{"compound": "Mg3Zn2Se2Te3", "space_group": "Imm2", "method": "r²SCAN", "theoretical density [g/cm^3]": 4.284, "average nearest-neighbor distance [angstrom]": 2.634, "lattice parameter a [angstrom]": 4.321, "lattice constant b [angstrom]": 4.340, "average nearest-neighbor distance at the 4-coordinate Mg site [angstrom]": 2.736}
{"compound": "In3 Rh2 Sc3", "space_group": "P-62m", "method": "r2SCAN+rVV10", "theoretical density [g/cm^3]": 7.29, "formation energy ΔE_cp relative to the most competing phases [meV atom⁻¹]": 25, "energy of cohesion [eV atom⁻¹]": 4.79, "density of states at the Fermi level [per eV per atom]": 0.56}
{"compound": "Ag5 Ba1", "space_group": "P6/mmm", "method": "r²SCAN", "theoretical density [g/cm^3]": 8.26, "energy of cohesion [eV atom⁻¹]": 2.89, "density of states at the Fermi level [per eV per atom]": 0.558}
{"compound": "Be1 Pd40 Sc7 Sn8", "space_group": "I4/mmm", "method": "r²SCAN", "theoretical density [g/cm^3]": 9.66, "formation energy ΔE_cp relative to the most competing phases [meV atom⁻¹]": 42, "energy of cohesion [eV atom⁻¹]": 4.62, "density of states at the Fermi level [per eV per atom]": 0.23}
{"compound": "C2 La1 Pa1", "space_group": "R-3m", "method": "r2SCAN+rVV10", "theoretical density [g/cm^3]": 9.01, "formation energy ΔE_cp relative to the most competing phases [meV atom⁻¹]": 71, "energy of cohesion [eV atom⁻¹]": 6.99, "density of states at the Fermi level [per eV per atom]": 0.49}
{"compound": "Al1 B2 Ga1 O6", "space_group": "R-3", "method": "r²SCAN", "theoretical density [g/cm^3]": 4.32, "formation energy ΔE_cp relative to the most competing phases [meV atom⁻¹]": -1, "energy of cohesion [eV atom⁻¹]": 6.24}
{"compound": "As4 Cd1 Ga4 S1", "space_group": "R3m", "method": "r2SCAN+rVV10", "theoretical density [g/cm^3]": 5.23, "formation energy ΔE_cp relative to the most competing phases [meV atom⁻¹]": 7, "energy of cohesion [eV atom⁻¹]": 3.38}
{"compound": "Hg1 Li2 Si1 Te4", "space_group": "I-42m", "method": "r2SCAN+rVV10", "theoretical density [g/cm^3]": 5.22, "formation energy ΔE_cp relative to the most competing phases [meV atom⁻¹]": 12, "energy of cohesion [eV atom⁻¹]": 2.87}
{"compound": "Co9 Si4 Tb1", "space_group": "I4/mcm", "method": "r²SCAN", "theoretical density [g/cm^3]": 7.89}
{"compound": "Ag2CdSiTe3Se", "space_group": "P1", "method": "r2SCAN+rVV10", "theoretical density [g/cm^3]": 5.76, "formation energy ΔE_cp relative to the most competing phases [meV atom⁻¹]": 33, "energy of cohesion [eV atom⁻¹]": 3.08}
{"compound": "MnFe3Te4", "space_group": "P-42m", "method": "GGA-PBEsol", "theoretical density [g/cm^3]": 6.706, "average nearest-neighbor distance [angstrom]": 2.527, "lattice parameter a [angstrom]": 5.685, "unit-cell edge length c [angstrom]": 5.616, "average nearest-neighbor distance at the 4-coordinate Te site [angstrom]": 2.541}
{"compound": "Al2 Hf2 Ni3 Pd1", "space_group": "P-4m2", "method": "r²SCAN", "theoretical density [g/cm^3]": 9.96}
{"compound": "ordered Hf0.25Ti0.75C", "space_group": "R-3m", "method": "r²SCAN", "theoretical density [g/cm^3]": 7.15, "formation energy ΔE_cp relative to the most competing phases [meV atom⁻¹]": 38, "energy of cohesion [eV atom⁻¹]": 7.33, "density of states at the Fermi level [per eV per atom]": 0.13}
{"compound": "Cu1 Te2 Tm1", "space_group": "P2/m", "method": "r²SCAN", "theoretical density [g/cm^3]": 7.40, "formation energy ΔE_cp relative to the most competing phases [meV atom⁻¹]": 29}
{"compound": "Bi1 O6 Si1 V1", "space_group": "P-1", "method": "r2SCAN+rVV10", "theoretical density [g/cm^3]": 5.08, "formation energy ΔE_cp relative to the most competing phases [meV atom⁻¹]": 163, "energy of cohesion [eV atom⁻¹]": 5.57}
{"compound": "Ba1 Pd1 S2", "space_group": "Cmcm", "method": "r²SCAN", "theoretical density [g/cm^3]": 4.94, "formation energy ΔE_cp relative to the most competing phases [meV atom⁻¹]": 5, "energy of cohesion [eV atom⁻¹]": 4.45}
{"compound": "Nb5 S2 Se2", "space_group": "C2/m", "method": "r²SCAN", "theoretical density [g/cm^3]": 7.02, "formation energy ΔE_cp relative to the most competing phases [meV atom⁻¹]": 17, "energy of cohesion [eV atom⁻¹]": 5.71, "density of states at the Fermi level [per eV per atom]": 0.52}
{"compound": "La3 S6 Sb1", "space_group": "Cmc21", "method": "r2SCAN+rVV10", "theoretical density [g/cm^3]": 4.48, "formation energy ΔE_cp relative to the most competing phases [meV atom⁻¹]": 49, "energy of cohesion [eV atom⁻¹]": 5.33}
{"compound": "Sr5Al2F16", "space_group": "Ccce", "method": "r²SCAN", "theoretical density [g/cm^3]": 4.03}
{"compound": "N1 Nb2", "space_group": "P63/mmc", "method": "GGA-PBEsol", "theoretical density [g/cm^3]": 8.324, "average nearest-neighbor distance [angstrom]": 2.209, "lattice parameter a [angstrom]": 2.925, "unit-cell edge length c [angstrom]": 10.76, "average nearest-neighbor distance at the 3-coordinate Nb site [angstrom]": 2.209, "experiment": "N1 Nb2 (hexagonal, P63/mmc): density = 8.31 g/cm³ (theoretical density)"}
{"compound": "Ag2 Al2 Be3 Te8 Zn1", "space_group": "P-4", "method": "r2SCAN+rVV10", "theoretical density [g/cm^3]": 5.34, "formation energy ΔE_cp relative to the most competing phases [meV atom⁻¹]": 34, "energy of cohesion [eV atom⁻¹]": 3.36}
{"compound": "amorphous HfAlOxNy (Hf:Al = 73:27, O:N = 83:17)", "method": "r2SCAN+rVV10", "remark": "a learned potential made the glass", "mass per unit volume [g/cm^3]": 8.49}
{"compound": "Na2 Ni3 O7", "space_group": "P-1", "method": "r2SCAN+U+rVV10", "theoretical density [g/cm^3]": 4.37, "formation energy ΔE_cp relative to the most competing phases [meV atom⁻¹]": 52}
{"compound": "Ti2Mn3Al", "space_group": "C2/m", "method": "r²SCAN", "theoretical density [g/cm^3]": 5.47, "energy of cohesion [eV atom⁻¹]": 3.97, "density of states at the Fermi level [per eV per atom]": 0.97}
{"compound": "Bi4 Cs3", "space_group": "Immm", "method": "r2SCAN+rVV10", "theoretical density [g/cm^3]": 5.90, "energy of cohesion [eV atom⁻¹]": 2.22, "density of states at the Fermi level [per eV per atom]": 0.35}
{"compound": "amorphous SiLaSrScOxNy (Si:La:Sr:Sc = 67:14:14:5, O:N = 78:22)", "method": "a learned potential", "mass per unit volume [g/cm^3]": 3.540, "number density of atoms [atoms/nm³]": 71.173, "average cation coordination number": 4.953}
{"compound": "Co1 Ge2 Mn1", "space_group": "P21/m", "method": "r²SCAN", "theoretical density [g/cm^3]": 7.12, "formation energy ΔE_cp relative to the most competing phases [meV atom⁻¹]": 129, "energy of cohesion [eV atom⁻¹]": 3.98, "density of states at the Fermi level [per eV per atom]": 0.35}
{"compound": "Bi4 K2 Se2 Y5", "space_group": "R-3m", "method": "r2SCAN+rVV10", "theoretical density [g/cm^3]": 5.78, "formation energy ΔE_cp relative to the most competing phases [meV atom⁻¹]": 26, "energy of cohesion [eV atom⁻¹]": 4.32, "density of states at the Fermi level [per eV per atom]": 0.15}
{"compound": "amorphous Sb15Te85", "method": "a learned potential", "mass per unit volume [g/cm^3]": 6.072, "number density of atoms [atoms/nm³]": 28.857, "average coordination": 3.050}
{"compound": "amorphous Ge22Se52Si14Te12", "method": "r2SCAN+rVV10", "remark": "a learned potential made the glass", "mass per unit volume [g/cm^3]": 4.10}
{"compound": "grattarolaite (Fe3O3(PO4))", "space_group": "R3m", "method": "r²SCAN", "theoretical density [g/cm^3]": 4.07, "formation energy ΔE_cp relative to the most competing phases [meV atom⁻¹]": 5, "energy of cohesion [eV atom⁻¹]": 5.30, "experiment": "density = 4.06 g/cm³ (single crystal, 298 K, X-ray diffraction)"}
{"compound": "amorphous Ge39Te34S27", "method": "r2SCAN+rVV10", "remark": "a learned potential made the glass", "density (d) [g/cm^3]": 4.521, "elastic modulus [GPa]": 23.678, "mean coordination number ⟨r⟩": 2.743, "mean bond length ⟨d⟩ [angstrom]": 2.480, "energy of formation ΔE_f [eV atom⁻¹]": -0.081}